When RbC2O2 [C2/m] is calculated with PBEsol, the cell volume is 333.3 Å³ and the number of formula units Z is 4.
We ran PET-OMAD-S (machine-learned potential) on Rh2CaGeP [I4mm] and found that its unit cell volume is 163.8 Å³ and its number of atoms in the cell is 10.
When PtPbS [R3] is calculated with HSE06, the unit cell volume (hexagonal axes, 36 atoms) is 726.5 Å³.
When Al5PtNi2 [I4/mmm] is calculated with r²SCAN, the volume of the conventional unit cell (Z = 2) is 212.1 Å³.
We ran r²SCAN on FeS [P63mc] and found that its unit cell volume is 237.3 Å³ and its number of formula units Z is 8.
We ran r²SCAN on TlRbSb2S4 [C2] and found that its conventional cell volume is 495.3 Å³, its number of atoms in the cell is 16 and its volume per atom is 30.95 Å³.
When C10H10BrNS [P-1] is calculated with r2SCAN+rVV10, the unit cell volume (46 atoms) is 491.7 Å³.
When AlNaCs2Cl6 [Fm-3m] is calculated with PBEsol, the unit cell volume is 1063 Å³, the number of formula units Z is 4 and the volume per atom is 26.58 Å³.
We ran PBEsol on LiNbO3-type MgTiO3 [R3c] and found that its cell volume V (hexagonal axes, Z = 6) is 304.7 Å³ and its volume per atom is 10.16 Å³.
When russellite WBi2O6 is calculated with revPBE+D3, the unit cell volume (Z = 4) is 495.0 Å³.
We ran HSE06 on InNaSe2 [R-3m] and found that its cell volume (hexagonal axes, 12 atoms) is 289.6 Å³.
When CsCl-type CsAu [Pm-3m] is calculated with BLYP, the conventional cell volume (2 atoms) is 93.99 Å³ and the volume per atom is 47.00 Å³.
We ran r²SCAN on NbVPd4 [Pmmm] and found that its cell volume V is 90.30 Å³ and its number of formula units Z is 1.
We ran PBEsol on Zr2N2Se [P-3m1] and found that its cell volume V (5 atoms) is 74.90 Å³.
We ran LDA on Sc2VAlN [P4/mmm] and found that its volume of the conventional unit cell (5 atoms) is 72.91 Å³ and its volume per atom is 14.58 Å³.
We ran PBE+D3(BJ) on SnPbK2O3 [C2] and found that its conventional cell volume is 597.6 Å³ and its number of atoms in the cell is 28.
When Cu2CoSe3 [P321] is calculated with r2SCAN+rVV10, the unit cell volume (66 atoms) is 1149 Å³.
When Fe [Fm-3m] is calculated with PBEsol (remark: doubtful), the volume of the conventional unit cell is 39.41 Å³ and the number of atoms in the cell is 4.
We ran r²SCAN on Cu2Al3 [P-3m1] and found that its cell volume is 72.68 Å³ and its number of formula units Z is 1.
We ran r2SCAN+U on FeLiSi2O6 [P21] and found that its unit-cell volume is 1569 Å³ and its number of formula units Z is 8.
We ran r²SCAN on Mn2BC2 [I4/mmm] and found that its cell volume (Z = 2) is 131.2 Å³.
When GeSb2Se2Te2 [R-3m] is calculated with PBEsol, the unit cell volume (hexagonal axes) is 552.8 Å³, the number of atoms in the cell is 21 and the volume per atom is 26.32 Å³.
When Cu3BaSi2 [Cmcm] is calculated with revTPSS, the cell volume V is 398.6 Å³ and the number of formula units Z is 4.
When Rb2CsRhF6 [Fm-3m] is calculated with MS1, the unit cell volume (40 atoms) is 856.7 Å³.
When AuMnF5 [P-1] is calculated with r2SCAN+U, the unit cell volume is 103.2 Å³ and the number of formula units Z is 1.
When SbAlPAs [R3m] is calculated with PBE, the cell volume V (hexagonal axes) is 344.9 Å³ and the number of atoms in the cell is 12.
When IrPd4Pt4 [I4/mmm] is calculated with r²SCAN, the cell volume is 270.5 Å³ and the number of atoms in the cell is 18.
We ran r²SCAN on TaSc2C2 [P-3m1] and found that its unit cell volume (Z = 1) is 72.10 Å³.
We ran r²SCAN on ZnMn16Ca7As16 [P3m1] and found that its unit cell volume is 858.0 Å³ and its number of atoms in the cell is 40.
We ran r²SCAN on WSnSr2O6 [P-3] and found that its cell volume V is 308.0 Å³ and its number of atoms in the cell is 20.
When Hg2CdBeTe4 [I-4] is calculated with PBEsol, the unit cell volume is 490.9 Å³ and the number of atoms in the cell is 16.
When SrCaCuP2 [Cmc21] is calculated with PET-MAD-S 1.6 (machine-learned potential), the cell volume is 450.8 Å³, the number of formula units Z is 4 and the volume per atom is 22.54 Å³.